compound	space group	theory	remark	total spin moment per formula unit [μB]
CrZrN2	P4/mmm	PBE	another spin order may be lower	2.89
MgIrZn	Pnma	r2SCAN	-	0.00